## chalcopyrite AgAlSe2 in I-42d
r²SCANh results
unit cell volume: 393.1 Å³
number of formula units Z: 4
volume per atom: 24.57 Å³

## Hf₂TaAl in P4/mmm
SCAN+rVV10 results
volume of the conventional unit cell (Z = 1): 74.60 Å³
volume per atom: 18.65 Å³

## Ti₃Nb₃C₄ in P3m1
HSE06 results
cell volume V (10 atoms): 127.7 Å³
volume per atom: 12.77 Å³

## Cs2ScBr5 in P4/mmm
PBEsol results
cell volume: 311.5 Å³
number of formula units Z: 1